DFT results

YAl$_2$ (I4$_1$/amd) | DFT (r2SCAN) | unit-cell volume: 242.0 Å³ | number of atoms in the cell: 12 | volume per atom: 20.16 Å³
AlBiPo (R-3m) | r2SCAN+rVV10 | volume of the unit cell (hexagonal axes): 631.6 Å³ | number of formula units Z: 6
Yb$_3$Ga$_8$ (Immm) | DFT (r2SCAN) | volume of the unit cell (22 atoms): 444.4 Å³
AgH$_4$SbO$_4$ (P2/m) | PBE+D3(BJ) | cell volume V (10 atoms): 108.4 Å³ | volume per atom: 10.84 Å³
K5AgO2Se (P4/mmm) | r2SCAN+rVV10 | unit cell volume: 250.0 Å³ | number of atoms in the cell: 9
Mn2InSbO6 (P-1) | r2SCAN+U | unit cell volume (20 atoms): 251.2 Å³
MnAg$_3$ (P4/mmm) | DFT-PBEsol | unit cell volume: 65.04 Å³ | number of atoms in the cell: 4
Zr$_2$Mo$_3$Al (P6$_3$/mmc) | DFT (r2SCAN) | cell volume V (Z = 2): 214.7 Å³
rhombohedral perovskite lanthanum chromite | hybrid DFT (HSE06) (remark: not the ground state) | volume of the conventional unit cell (hexagonal axes): 351.0 Å³ | number of formula units Z: 6
SrLaIn$_4$ (Imm2) | DFT (r2SCAN) | unit cell volume: 349.4 Å³ | number of formula units Z: 2
cubic RbZnF$_3$ | rSCAN | conventional cell volume: 68.61 Å³ | number of formula units Z: 1 | volume per atom: 13.72 Å³
HfPd (Pm$\bar{3}$m) | DFT (r2SCAN) | conventional cell volume: 36.24 Å³ | number of atoms in the cell: 2 | volume per atom: 18.12 Å³